Computed values

r2SCAN+rVV10 run on TlRe3Se5 [P-1] finished: magnetic moment = 0.00 μB per formula unit
DFT (r2SCAN) run on Zr2CuGa3 [Cm] finished: total spin moment = 0.00 μB per formula unit
MS2 run on CrFeHgZn [P4mm] (remark: not the ground state) finished: magnetic moment = 5.59 μB/formula unit
OFR2 run on Ca2IrAlO6 [C2/m] (remark: another spin order may be lower) finished: magnetic moment per formula unit = 1.44 μB
LDA (VWN) run on Nb2VCN2 [I4mm] finished: magnetic moment = 0.00 μB/formula unit
r2SCAN+rVV10 run on Ir2Si3Te3 [R-3] finished: net magnetic moment = 0.00 μB/formula unit
r2SCAN+U run on KCaMnO4 [Cm] finished: net moment = 0.00 μB/formula unit
r2SCAN0 run on Ba2Sn3O8 [C2/m] finished: net magnetic moment = 0.00 μB/formula unit
DFT (r2SCAN) run on MnFe2SiN4 [I-42m] finished: total magnetic moment = 0.00 μB/formula unit
hybrid DFT (HSE06) run on ScGaN2 [Pna21] finished: total moment μ_tot = 0.00 μB per formula unit
DFT (r2SCAN) run on Ir3Si2 [P-6m2] finished: total magnetic moment = 0.00 μB/formula unit
r2SCAN+U run on MnPdTeO6 [P312] finished: net moment per formula unit = 0.00 μB
r2SCAN+rVV10 run on BiMnV2Te2 [P-3m1] finished: magnetic moment = 4.16 μB/formula unit
DFT-PBE run on Li2MgGeSe4 [Pmn21] finished: M_tot per f.u. = 0.00 Bohr magnetons
HISS run on NdOI [P4/nmm] (remark: other calculations of this phase find no net moment) finished: M_tot per f.u. = 3.0 Bohr magnetons
hybrid DFT (HSE06) run on Sr2RuGaO6 [Fm-3m] (remark: not the ground state) finished: magnetic moment per formula unit = 3.0 μB
r2SCAN+U run on KCrHfO4 [Pm] finished: net moment = 0.00 μB/formula unit
hybrid DFT (HSE06) run on Pb2Bi2O4Te [I4/mmm] finished: total magnetic moment per formula unit = 0.00 μB
DFT (r2SCAN) run on Cu2ZnMo2O8 [R3] finished: net magnetic moment = 0.00 μB per formula unit
PBE+rVV10L run on LiV2O4 [P21/m] (remark: another spin order may be lower) finished: total spin moment per formula unit = 3.00 μB
r2SCAN+rVV10 run on Ba2PrGaSe5 [Cmc21] (remark: 4f moments left out) finished: net magnetic moment = 0.00 μB/formula unit
DFT (r2SCAN) run on FeCoAl [P3m1] finished: magnetic moment = 3.31 μB/formula unit
DFT (r2SCAN) run on Fe2CoPt3 [P2/m] (remark: another spin order may be lower) finished: total magnetic moment per formula unit = 9.72 μB
r2SCAN+rVV10 run on RuBi2 [Pnnm] finished: magnetic moment = 0.00 μB/formula unit